{"compound": "LiSrAlF6", "space_group": "P-31c", "method": "HSEsol", "unit-cell volume [Å³]": 224.3, "number of formula units Z": 2, "volume per atom [Å³]": 12.46}
{"compound": "Cs2AgCuTe2", "space_group": "P-6m2, hexagonal", "method": "DFT (PBEsol)", "unit-cell volume (Z = 1) [Å³]": 207.9}
{"compound": "Cs2MnCl4Br2", "space_group": "I4/mmm, tetragonal", "method": "BLYP", "unit-cell volume (18 atoms) [Å³]": 600.1}
{"compound": "ThCu6", "space_group": "Pnma, orthorhombic", "method": "r2SCAN meta-GGA", "unit-cell volume (28 atoms) [Å³]": 408.0, "volume per atom [Å³]": 14.57}